First-principles data

* V5Al in #65: DFT (PBEsol) unit cell volume (Z = 2) 159.5 Å³, volume per atom 13.29 Å³
* SiC (silicon carbide) in #156: GFN1-xTB (tight binding) unit cell volume 112.9 Å³, number of atoms in the cell 10, volume per atom 11.29 Å³
* KRh2SiP in #62: r2SCAN+rVV10 unit cell volume 401.0 Å³, number of formula units Z 4
* MgZnSi2P4 in #8: vdW-DF2 unit cell volume (16 atoms) 345.4 Å³, volume per atom 21.59 Å³
* Sb3AsO6 in R-3m: r2SCAN+rVV10 unit cell volume (hexagonal axes) 1006 Å³, number of atoms in the cell 60
* PdAu3Al in #12: SevenNet-0 (machine-learned potential) unit cell volume 339.1 Å³, number of formula units Z 4, volume per atom 16.96 Å³
* LaTlS2 in #166: vdW-DF3-opt1 unit cell volume (hexagonal axes) 339.4 Å³, number of formula units Z 3
* BaAlZn2 in #225: WC unit cell volume 362.8 Å³, number of atoms in the cell 16